SrTaNO2 in Pmc21 by PET-MAD-S 1.6 (machine-learned potential) → unit cell volume (10 atoms) 132.7 Å³
cesium nickel arsenide (Cs4NiAs2) in R-3m by r²SCAN+rVV10 → unit cell volume (hexagonal axes, 21 atoms) 899.0 Å³
LiInS2 in Pmn21 by PET-OMAD-S (machine-learned potential) → unit cell volume (Z = 2) 180.1 Å³, volume per atom 22.52 Å³
intermetallic NaAg in Fd-3m by SevenNet-l3i5 (machine-learned potential) → unit cell volume (Z = 8) 352.0 Å³, volume per atom 22.00 Å³
MgZnSeTe in R3m by r2SCAN meta-GGA → unit cell volume (hexagonal axes) 330.8 Å³, number of formula units Z 3
ordered Mg0.6Zn0.4O in R-3m by MACE-MPA-0 (machine-learned potential) → unit cell volume (hexagonal axes) 295.8 Å³, number of atoms in the cell 30
monoclinic LiBO2 by BLYP → unit cell volume 161.3 Å³, number of atoms in the cell 16
In2GaAl3As6 in P31m by GGA-PBEsol → unit cell volume (Z = 1) 293.2 Å³
intermetallic TaNb2Al9 in Fmmm by OFR2 → unit cell volume (48 atoms) 746.9 Å³
SnGe6S3Te4 in Cm by PET-MAD-S 1.6 (machine-learned potential) (remark: doubtful: it relaxed to a cell whose proportions differ from the given one's by over 8%) → unit cell volume (Z = 2) 764.8 Å³
thallium calcium chloride (TlCa2Cl5) in P2_1/c by optB88-vdW → unit cell volume 801.6 Å³, number of atoms in the cell 32
magnesium lead mercury telluride (Mg2PbHg4Te7) in R3m by PET-MAD-S 1.6 (machine-learned potential) → unit cell volume (hexagonal axes) 1535 Å³, number of formula units Z 3, volume per atom 36.54 Å³